With PET-MAD-S 1.6 (machine-learned potential), we obtain for delafossite PdCoO2 [R-3m] a cell volume (hexagonal axes, 12 atoms) of 122.9 Å³.
With BLYP, we obtain for Sr2Zn2BiSbF2 [P4mm] a cell volume (Z = 1) of 195.1 Å³ and a volume per atom of 24.39 Å³.
With SevenNet-0 (machine-learned potential), we obtain for HfNiGeSi [Pmn21] (remark: doubtful: it relaxed to a cell whose proportions differ from the given one's by over 8%) a cell volume of 126.4 Å³ and a number of atoms in the cell of 8.
Calculations on Fe2Pt5Ge [Pbam] with r²SCAN yield a cell volume of 233.6 Å³ and a number of atoms in the cell of 16.
With BLYP+D3(BJ), we obtain for SiO2 (silicon dioxide) [P6222] a cell volume (9 atoms) of 125.1 Å³.
Calculations on cubic perovskite calcium tin oxide with rigid-ion Morse (force field) yield a cell volume (5 atoms) of 64.70 Å³.
With r²SCAN, we obtain for TaCo7 [Fm-3m] a cell volume of 368.9 Å³ and a number of atoms in the cell of 32.
Calculations on B2NP [P3m1] with GGA-PBEsol yield a cell volume (4 atoms) of 34.75 Å³ and a volume per atom of 8.688 Å³.
With HISS, we obtain for VCr3Se5S [P1] a cell volume of 200.3 Å³, a number of formula units Z of 1 and a volume per atom of 20.03 Å³.
With GGA-PBEsol, we obtain for Gd3CuO6 [P-1] a cell volume of 131.2 Å³, a number of atoms in the cell of 10 and a volume per atom of 13.12 Å³.
With r²SCAN, we obtain for LuMn6GaGe5 [P-6m2] a cell volume of 188.9 Å³, a number of atoms in the cell of 13 and a volume per atom of 14.53 Å³.
Calculations on Au6Cu [R-3m] with GGA-PBE yield a cell volume (hexagonal axes) of 361.8 Å³ and a number of atoms in the cell of 21.
Calculations on La2InSn [P4/mmm] with GGA-PBEsol yield a cell volume (4 atoms) of 116.3 Å³.
Calculations on InBeN [P21/c] with PET-MAD-S 1.6 (machine-learned potential) yield a cell volume (Z = 4) of 164.3 Å³.
Calculations on VMn4Zn10 [C2/m] with r²SCAN yield a cell volume (30 atoms) of 428.4 Å³.
Calculations on vacancy-ordered double perovskite Rb2PtCl6 [Fm-3m] with rev-vdW-DF2 yield a cell volume of 955.1 Å³, a number of formula units Z of 4 and a volume per atom of 26.53 Å³.
Calculations on Sm3NbO7 [Amm2] with r²SCAN yield a cell volume (Z = 4) of 614.7 Å³.
With PET-OMAD-S (machine-learned potential), we obtain for VRh2Pt [P4/mmm] a cell volume (4 atoms) of 54.28 Å³ and a volume per atom of 13.57 Å³.
Calculations on WN [P63mc] with optB86b-vdW yield a cell volume (Z = 8) of 162.9 Å³ and a volume per atom of 10.18 Å³.
Calculations on HfSiO4 (hafnium orthosilicate) [P-3m1] with RPBE yield a cell volume of 276.1 Å³, a number of formula units Z of 2 and a volume per atom of 23.01 Å³.
Calculations on Sr2YSbO6 [R-3] with r²SCAN yield a cell volume (hexagonal axes, 30 atoms) of 423.0 Å³.
With GGA-PBEsol, we obtain for PbGe2C3 [P3m1] a cell volume of 83.15 Å³ and a number of formula units Z of 1.
Calculations on KBaAs [P4/nmm] with GGA-PBE yield a cell volume of 263.8 Å³ and a number of atoms in the cell of 6.
Calculations on Cd4HgTe5 [R3m] with PET-MAD-S 1.6 (machine-learned potential) yield a cell volume (hexagonal axes, 30 atoms) of 1058 Å³.
With HSE, we obtain for GeRuO4 [I41md] a cell volume (24 atoms) of 236.9 Å³ and a volume per atom of 9.870 Å³.
Calculations on ZrGeO4 (zirconium orthogermanate) [I41/amd] with rigid-ion Morse (force field) yield a cell volume (Z = 4) of 283.5 Å³.
Calculations on Mg4Zr2Ag3AuGa4 [Pm] with GGA-PBEsol yield a cell volume of 262.0 Å³ and a number of atoms in the cell of 14.
With r²SCAN, we obtain for AuScTe [P4/nmm] a cell volume (Z = 2) of 136.6 Å³.
Calculations on In2Al3N3P2 [R3m] with r²SCAN yield a cell volume (hexagonal axes) of 479.3 Å³ and a number of atoms in the cell of 30.
With SevenNet-0 (machine-learned potential), we obtain for Ni2AuSn4 [R-3m] a cell volume (hexagonal axes, 21 atoms) of 429.6 Å³ and a volume per atom of 20.46 Å³.
With r²SCAN, we obtain for Li2BC5 [Cmcm] a cell volume of 246.7 Å³ and a number of formula units Z of 4.
With r2SCAN+SOC, we obtain for Ca2Rh2Ag [C2/m] a cell volume (10 atoms) of 210.2 Å³.